DFT results

crystal & symmetry & system & method & remark & maximum directional lattice thermal conductivity at 300 K from the Boltzmann transport equation with r2SCAN [W/mK] & direction-averaged phonon thermal conductivity of the isotopically pure crystal at 300 K from the Boltzmann transport equation with r2SCAN [W/mK] & aa component of the lattice thermal conductivity tensor at 300 K (BTE with r2SCAN force constants) [W/mK] & r2SCAN lattice thermal conductivity κ$_{L}$ in the b direction at 300 K from the phonon Boltzmann equation [W/mK] & c-axis lattice thermal conductivity at 300 K from the Boltzmann transport equation with r2SCAN [W/mK] \\
\hline
tetragonal SnRu$_{4}$TaYGe & P4/mmm, no. 123 & temperature: 300 & r²SCAN & without scattering by electrons & 11.10 & 11.51 & 11.10 & 11.10 & 8.49 \\